According to r2SCAN meta-GGA, C3Nb2Ta3Ti (No. 156) has a formation enthalpy of -0.69 eV per atom. At the vdW-DF2 level, AlLaSi (No. 109) (remark: doubtful: it includes the strain energy of another functional's geometry) shows a formation enthalpy of -0.54 eV per atom. At the r2SCAN meta-GGA level, SrPd2Sb (R-3m) shows a formation enthalpy of -0.80 eV per atom. According to PET-OMat-S (machine-learned potential), AuIrMoV (No. 47) has a formation enthalpy of -0.10 eV per atom. At the DFT (PBEsol) level, SnZr3 (No. 194) shows a formation enthalpy of -0.43 eV per atom. According to r²SCAN+rVV10, RhBi3 (Im-3) has a formation enthalpy of -0.17 eV per atom. At the r2SCAN meta-GGA level, Nb4B3C2 (Cmcm) shows a formation enthalpy of -0.76 eV per atom. At the r²SCAN+D3(BJ) level, CsSnCl3 (Pnma) (remark: doubtful: it includes the strain energy of another functional's geometry) shows a formation enthalpy of -1.70 eV per atom. According to r2SCAN meta-GGA, AgC2HgO6 (No. 15) has a formation enthalpy of -0.94 eV per atom. According to HSE06 hybrid DFT, InMnNNi2 (No. 123) (remark: doubtful: it includes the strain energy of another functional's geometry) has a formation enthalpy of -0.17 eV per atom. According to BEEF-vdW, beta-CeOPZn (remark: doubtful: it includes the strain energy of another functional's geometry) has a formation enthalpy of -1.84 eV per atom. According to r²SCAN+U, BaCoF6Na (No. 14) has a formation enthalpy of -3.07 eV per atom.